Simulation summary

Compound & Space group & Theory & Remark & Result & experiment \\
\hline
RbPuVS4 & P21/m & r2SCAN+rVV10 & - & energy above hull 58 meV/atom; cohesive energy 4.66 eV/atom; density 4.69 g/cm³; formation energy with spin-orbit coupling -1.543 eV/atom & - \\
monoclinic PtPd$_{2}$Ba$_{4}$O$_{10}$ & P2$_{1}$/c & r²SCAN & - & energy above hull 11 meV/atom; cohesive energy 4.79 eV/atom; density 7.14 g/cm³; formation energy with spin-orbit coupling -1.830 eV/atom & - \\
Y3TeBr7 & Cm & r2SCAN+rVV10 & - & energy above hull 31 meV/atom; cohesive energy 4.39 eV/atom; density 4.16 g/cm³; formation energy with spin-orbit coupling -2.028 eV/atom & - \\
Al2SnOCl6 & P21/c & r2SCAN+rVV10 & - & energy above hull 12 meV/atom; cohesive energy 4.07 eV/atom; density 2.58 g/cm³; formation energy with spin-orbit coupling -1.902 eV/atom & - \\
rhombohedral PaOI & R-3m & r2SCAN+rVV10 & - & energy above hull 16 meV/atom; cohesive energy 6.16 eV/atom; density 8.41 g/cm³; formation energy with spin-orbit coupling -2.426 eV/atom & - \\
monoclinic Cs$_{6}$Cl$_{5}$F & C2/m & r2SCAN+rVV10 & - & energy above hull 54 meV/atom; cohesive energy 3.39 eV/atom; density 3.57 g/cm³ & - \\
orthorhombic molybdenum difluoride dioxide & Cmcm & r2SCAN+rVV10 & - & energy above hull 0.0 meV/atom; cohesive energy 5.14 eV/atom; density 4.37 g/cm³ & MoO2F2 (phase not stated): density 3.49 g/cm³ (298 K) \\
CsFe(SO4)2 & P-3 & r2SCAN+U & - & energy above hull 0.0 meV/atom; density 3.43 g/cm³ & - \\
trigonal Cr$_{2}$InTlO$_{8}$ & P-3m1 & r²SCAN & - & energy above hull 12 meV/atom; cohesive energy 4.59 eV/atom; density 4.50 g/cm³; formation energy with spin-orbit coupling -1.721 eV/atom & - \\
Cd3(C4O4)2(OH)2 & C2/m & r2SCAN+rVV10 & - & energy above hull 313 meV/atom; cohesive energy 5.13 eV/atom; density 3.72 g/cm³ & - \\
tetragonal NiZnCuF$_{6}$ & P4$_{2}$nm & r2SCAN+U & - & energy above hull 14 meV/atom; density 4.94 g/cm³ & - \\
rhombohedral lanthanum chromium borate & R32 & r2SCAN+U & - & energy above hull 8 meV/atom; density 4.40 g/cm³ & - \\
trigonal MnCa$_{2}$O$_{3}$ & P-3m1 & r2SCAN+U & - & energy above hull 20 meV/atom; density 3.97 g/cm³ & - \\
monoclinic Er$_{2}$TbNa$_{3}$Te$_{6}$ & C2/m & r2SCAN+rVV10 & 4f levels left out & energy above hull 0.0 meV/atom; density 5.98 g/cm³; formation energy with spin-orbit coupling -1.545 eV/atom & - \\
orthorhombic MgEuNa$_{2}$Sb$_{2}$ & Pmc2$_{1}$ & r2SCAN+rVV10 & - & energy above hull 0.0 meV/atom; cohesive energy 2.85 eV/atom; density 4.54 g/cm³; formation energy with spin-orbit coupling -0.835 eV/atom & - \\
monoclinic IrHgAg$_{2}$F$_{8}$ & P2/m & r²SCAN & - & energy above hull 12 meV/atom; cohesive energy 3.20 eV/atom; density 6.87 g/cm³; formation energy with spin-orbit coupling -1.522 eV/atom & - \\
triclinic V$_{5}$Sn$_{3}$Li$_{4}$O$_{16}$ & P1 & r2SCAN+U & - & energy above hull 60 meV/atom; density 4.91 g/cm³; formation energy with spin-orbit coupling -2.263 eV/atom & - \\
cubic Cd$_{3}$CaTl$_{4}$F$_{12}$ & Im-3m & r²SCAN & - & energy above hull 17 meV/atom; cohesive energy 3.71 eV/atom; density 6.85 g/cm³; formation energy with spin-orbit coupling -2.461 eV/atom & - \\
SmCuW2O8 & P-1 & r²SCAN & 4f levels left out & energy above hull 20 meV/atom; density 7.58 g/cm³; formation energy with spin-orbit coupling -2.433 eV/atom & - \\
monoclinic AgGdSrS$_{3}$ & C2/m & r²SCAN & - & energy above hull 0.0 meV/atom; cohesive energy 4.78 eV/atom; density 5.26 g/cm³ & - \\
triclinic CaAg$_{2}$LiBr$_{6}$ & P-1 & r2SCAN+rVV10 & - & energy above hull 40 meV/atom; cohesive energy 3.09 eV/atom; density 4.60 g/cm³ & - \\
RbLi2InBr6 & R-3 & r2SCAN+rVV10 & - & energy above hull 18 meV/atom; cohesive energy 3.06 eV/atom; density 3.60 g/cm³ & - \\
AgAuF6 & P312 & r²SCAN & - & energy above hull 0.0 meV/atom; cohesive energy 2.64 eV/atom; density 5.92 g/cm³; formation energy with spin-orbit coupling -1.229 eV/atom & - \\
SbSBr & Pnma & r2SCAN+rVV10 & - & energy above hull 0.0 meV/atom; cohesive energy 2.97 eV/atom; density 4.83 g/cm³; formation energy with spin-orbit coupling -0.507 eV/atom & density 4.94 g/cm³ (298 K, X-ray) \\